First-principles data

According to r2SCAN+U, FeGaK2O4 (space group Pc, no. 7) has a calculated Eg of 3.49 eV.

At the Stillinger-Weber (force field) level, HgS2Zn (space group P3m1, no. 156) (2 GPa) shows a lowest optical-branch frequency at the BZ center (negative for an imaginary mode) of 80.83 cm^-1.

At the r2SCAN+rVV10 level, Cu2GeI2Te (space group P3m1, no. 156) shows a volume per atom of 27.9 A^3/atom.

At the r2SCAN+rVV10 level, Os2P2Tl (space group I4/mmm, no. 139) shows a volume per atom of 20.3 A^3/atom.

According to DFT (PBE), LiBaInP2 (space group Pmc21) has an E_f of -0.74 eV/atom.

At the DFT (PBEsol) level, GeSiSn2 (space group R3m, no. 160) shows a volume per atom of 27.7 A^3/atom.

At the r2SCAN+rVV10 level, F8FeV (space group P2_1, no. 4) shows a net magnetic moment μ of 0.00 μB/atom.

At the HSE (32% exact exchange) defect energies with charge neutrality level, 38%-Al AlGaN with Si doping of 10^18/cm³ at a growth temperature of 1300 °C and a relative chemical potential Δμ(N) of −1 eV shows a base-10 logarithm of the conduction-band electron density in cm⁻³ of 17.84, a log10 of the total cation vacancy concentration (free and bound) in cm⁻³ of 10.88 and a donor chemical potential relative to saturation of -0.483 eV.

According to r2SCAN, of the electrons alone, at long wavelengths, Al2B2O7Sr (space group R-3c, no. 167) has a refractive index anisotropy (Δn) of 0.071 and a RI of 1.539.

According to DFT (PBEsol), zinc silicon nitride (space group P3m1, no. 156) has a lattice parameter a of 3.041 angstrom, a c-axis length of 5.206 angstrom, a mass density of 4.839 g/cm3, a mean NN distance of 1.779 angstrom, a smallest first-neighbour distance of zinc of 1.937 angstrom and a longest Zn bond length in the first coordination shell of 2.080 angstrom.

At the DFT (PBE) level, CrO4Re (space group C2/m, no. 12) shows an E_f of -1.74 eV/atom.

According to r2SCAN meta-GGA, LaNiO4Sr (space group P4/mmm, no. 123) has a volume per atom of 13.0 A^3/atom.